Hf3Co2Zn3 [P-62m]
functional: r2SCAN
mean Bader charge (Hf): 1.42 e
mean Bader charge (Co): -1.38 e
mean Bader charge (Zn): -0.50 e

Sm5Ru19P12 [P-62m]
functional: r2SCAN
mean Bader charge (Sm): 1.61 e
mean Bader charge (Ru): -0.16 e
mean Bader charge (P): -0.42 e

BaBiVO5 [P-1]
functional: r2SCAN
mean Bader charge (Ba): 1.65 e
mean Bader charge (Bi): 1.94 e
mean Bader charge (V): 2.23 e
mean Bader charge (O): -1.16 e

Ta2Mn3Co [R-3m]
functional: r2SCAN
mean Bader charge (Ta): 0.76 e
mean Bader charge (Mn): -0.24 e
mean Bader charge (Co): -0.82 e

Mg6Cu2Al [Immm]
functional: r2SCAN
mean Bader charge (Mg): 1.39 e
mean Bader charge (Cu): -2.86 e
mean Bader charge (Al): -2.59 e

La2IrSn3 [Cm]
functional: r2SCAN
mean Bader charge (La): 1.41 e
mean Bader charge (Ir): -1.61 e
mean Bader charge (Sn): -0.40 e

SrGa2P2 [P2_1/c]
functional: r2SCAN
mean Bader charge (Sr): 1.49 e
mean Bader charge (Ga): 0.55 e
mean Bader charge (P): -1.29 e

V4Ru5Ga [P4/mmm]
functional: r2SCAN
mean Bader charge (V): 1.14 e
mean Bader charge (Ru): -1.00 e
mean Bader charge (Ga): 0.43 e

Na2SrCeBr8 [P2/m]
functional: r²SCAN+rVV10
mean Bader charge (Na): 0.88 e
mean Bader charge (Sr): 1.60 e
mean Bader charge (Ce): 2.06 e
mean Bader charge (Br): -0.68 e

Pd5PtZn6 [Immm]
functional: r2SCAN
mean Bader charge (Pd): -0.45 e
mean Bader charge (Pt): -0.85 e
mean Bader charge (Zn): 0.51 e

Ba5BiP2 [I4/mcm]
functional: r²SCAN+rVV10
mean Bader charge (Ba): 1.17 e
mean Bader charge (Bi): -1.91 e
mean Bader charge (P): -1.88 e

antiperovskite Ni3InN
functional: r2SCAN
mean Bader charge (Ni): 0.26 e
mean Bader charge (In): 0.46 e
mean Bader charge (N): -1.25 e

Sr3HoRhO6 [R-3c]
functional: r2SCAN
mean Bader charge (Sr): 1.58 e
mean Bader charge (Ho): 2.04 e
mean Bader charge (Rh): 1.18 e
mean Bader charge (O): -1.33 e

YScPdAg [P4mm]
functional: r2SCAN
mean Bader charge (Y): 1.60 e
mean Bader charge (Sc): 1.57 e
mean Bader charge (Pd): -1.75 e
mean Bader charge (Ag): -1.42 e

Sr3CaAu6Sn4 [R-3m]
functional: r2SCAN
mean Bader charge (Sr): 1.42 e
mean Bader charge (Ca): 1.39 e
mean Bader charge (Au): -0.98 e
mean Bader charge (Sn): 0.06 e

Ba7In13 [P-3m1]
functional: r2SCAN
mean Bader charge (Ba): 1.12 e
mean Bader charge (In): -0.60 e

BaYCuTe3 [P2_1/m]
functional: r²SCAN+rVV10
mean Bader charge (Ba): 1.40 e
mean Bader charge (Y): 1.86 e
mean Bader charge (Cu): 0.18 e
mean Bader charge (Te): -1.15 e

Rh3Pt4Cu2 [C2/m]
functional: r2SCAN
mean Bader charge (Rh): 0.12 e
mean Bader charge (Pt): -0.29 e
mean Bader charge (Cu): 0.38 e

Cr3O(PO4)3 [P2_1/m]
functional: r²SCAN+U
mean Bader charge (Cr): 2.08 e
mean Bader charge (P): 3.90 e
mean Bader charge (O): -1.38 e

Na3Mn2NpSe6 [C2/m]
functional: r2SCAN
mean Bader charge (Na): 0.85 e
mean Bader charge (Mn): 1.22 e
mean Bader charge (Np): 1.90 e
mean Bader charge (Se): -1.15 e

Ho4Zn5Ge6 [Cmc2_1]
functional: r2SCAN
mean Bader charge (Ho): 1.57 e
mean Bader charge (Zn): 0.12 e
mean Bader charge (Ge): -1.15 e

Ca3Pd3Ga8 [C2/m]
functional: r2SCAN
mean Bader charge (Ca): 1.36 e
mean Bader charge (Pd): -0.99 e
mean Bader charge (Ga): -0.14 e

Sr3Pt3Si [C2/m]
functional: r2SCAN
mean Bader charge (Sr): 1.36 e
mean Bader charge (Pt): -1.63 e
mean Bader charge (Si): 0.83 e

C6H8ClNO2 [P-1]
functional: r²SCAN+rVV10
mean Bader charge (C): 0.37 e
mean Bader charge (H): 0.28 e
mean Bader charge (O): -1.19 e
mean Bader charge (N): -1.36 e
mean Bader charge (Cl): -0.75 e